1. monoclinic Sc5S6 (space group C2/m), He interstitial: r²SCAN binding energy of one added He atom -0.48 eV, volume that one added He atom takes up 4.1 Å³, change of the cell's net moment with one He atom added 0.00 μB